[r2SCAN] SrF4 (C2/m): electron effective mass m* = 7.60 m_0
[r2SCAN] AgCuP2S6 (C2/c, monoclinic): electric field gradient Vzz at P = -3.45 ×10²¹ V/m², EFG asymmetry parameter η at the P site = 0.61
[r2SCAN] ZnSiAsP (I212121): low-frequency dielectric constant = 11.9
[PBEsol] AuGaHf4 (I422, tetragonal): calculated band-gap energy = 0.00 eV